At the r²SCAN+rVV10 level, TiIr (P4/mmm) (+1.6% uniaxial strain along [110]) shows a calculated electronic band gap of 0.0 eV. In experiments on unstrained TiIr (phase not stated), the band gap is 0 eV (a metal, no gap).